According to r2SCAN, KMn2Cl6 (space group Pc) has a net moment per formula unit of 9.0 μB.